Computed values

* orthorhombic Sn2InAs in No. 59, start: HSE06: G₀W₀@HSE06 with spin-orbit coupling G0W0 class margin 0.20 eV, E_inv (G0W0, negative for inverted bands) -0.20 eV, lasting inversion energy from one-shot GW -0.20 eV
* orthorhombic HfSe5 in No. 63, start: r²SCAN: G0W0's levels and their symmetry (from r2SCAN, with HSE06's spin-orbit coupling) G0W0 class margin 0.13 eV
* ZnSiSb2 in R3m, start: HSE06: G₀W₀@HSE06 with spin-orbit coupling G0W0 class margin 0.07 eV